- RbCuHF6 (space group P1, No. 1): DFT-r2SCAN net magnetic moment 0.0 μB/atom
- In3AlAs2Sb2 (space group P3m1, No. 156), 6 GPa: DFT-PBEsol volume 27 Å³/atom